Calculated properties

We ran DFT (r2SCAN) on GePoO4 (No. 141) and found that its cell volume per atom is 13.3 Å3/atom.